First-principles data

## (100) C15 EuPt₂ surface, top layer a half-occupied layer of Eu, then 2 Pt
r2SCAN meta-GGA results
outward displacement of the outermost Eu atoms relative to the slab centre: -0.08 angstrom

## (010) Y₂Mo₃Si₄ surface (No. 14), top layer YMo, then Si
r2SCAN meta-GGA results
outward displacement of the outermost Mo atoms relative to the slab centre: -0.26 angstrom
outward displacement of the outermost Y atoms relative to the slab centre: 0.08 angstrom

## (001) BaAl₄ surface (No. 139), top layer a half-occupied layer of Ba, then Al
r2SCAN meta-GGA results
outward displacement of the outermost Ba atoms relative to the slab centre: -0.13 angstrom

## (201) Ce₂Pt₂In surface (No. 127), top layer Pt, then Ce
r2SCAN meta-GGA results
outward displacement of the outermost Pt atoms relative to the slab centre: -0.31 angstrom

## Ho2Al3Si2 (C2/m), (11-2) surface, ending in Si over Ho2Al3
r2SCAN meta-GGA results
outward displacement of the outermost Si atoms relative to the slab centre: 0.07 angstrom

## (110) La₂₁Fe₈C₁₂Bi₇ surface (No. 225), top layer 2 Bi, then 2 La and 4 La
r2SCAN meta-GGA results
outward displacement of the outermost Bi atoms relative to the slab centre: -0.22 angstrom

## (010) FePS surface (No. 14), top layer PS, then 2 Fe
r2SCAN meta-GGA results
outward displacement of the outermost S atoms relative to the slab centre: 0.04 angstrom
outward displacement of the outermost P atoms relative to the slab centre: -0.07 angstrom

## (101) YbPdGa surface (No. 62), top layer YbPd, then Yb
r2SCAN meta-GGA results
outward displacement of the outermost Yb atoms relative to the slab centre: -0.04 angstrom
outward displacement of the outermost Pd atoms relative to the slab centre: -0.31 angstrom

## (101) KTlBr₄ surface (No. 52), top layer K, then Br
r²SCAN+rVV10 results
outward displacement of the outermost K atoms relative to the slab centre: -0.34 angstrom

## (100) Cu₂MgSiSe₂S₂ surface (No. 5), top layer a half-occupied layer of Cu, then SeS
r2SCAN meta-GGA results
outward displacement of the outermost Cu atoms relative to the slab centre: -1.07 angstrom

## SrMn2Sb2 (P-3m1), (20-21) surface, ending in half a plane of Sr over Mn
r²SCAN+rVV10 results
outward displacement of the outermost Sr atoms relative to the slab centre: -0.15 angstrom

## (100) Y₃Au surface (No. 62), top layer Y, then Au
r2SCAN meta-GGA results
outward displacement of the outermost Y atoms relative to the slab centre: -0.28 angstrom

## antiperovskite Mn3SnN (Pm-3m), (110) surface, ending in half a plane of Mn over MnSnN
r2SCAN meta-GGA results
outward displacement of the outermost Mn atoms relative to the slab centre: -0.18 angstrom

## AlTiN2 (P4/mmm), (100) surface, ending in half a plane of AlN over TiN
r2SCAN meta-GGA results
outward displacement of the outermost Al atoms relative to the slab centre: -0.29 angstrom
outward displacement of the outermost N atoms relative to the slab centre: -0.07 angstrom

## (101) Sc₃MgIn₄ surface (No. 139), top layer a half-occupied layer of Mg, then In
r2SCAN meta-GGA results
outward displacement of the outermost Mg atoms relative to the slab centre: -0.09 angstrom

## (010) Pr(HPO₃)(H₂PO₂)·2H₂O surface (No. 19), top layer HO, then H
r²SCAN+rVV10 results
outward displacement of the outermost H atoms relative to the slab centre: -0.46 angstrom
outward displacement of the outermost O atoms relative to the slab centre: -0.17 angstrom